First-principles data

When BiSr2SbO6 (space group No. 14) is calculated with r2SCAN, the optical permittivity ε_opt is 4.63, the min. optical phonon freq. is 62 cm^-1 and the ω_max(Γ) with LO–TO splitting is 668 cm^-1.